GGA-PBE run on LaBi(BO3)2 (Pc) finished: unit cell volume = 253.0 Å³, number of atoms in the cell = 20, volume per atom = 12.65 Å³
vdW-DF2 run on TiFeCoGa (F-43m) finished: unit cell volume (16 atoms) = 207.6 Å³, volume per atom = 12.97 Å³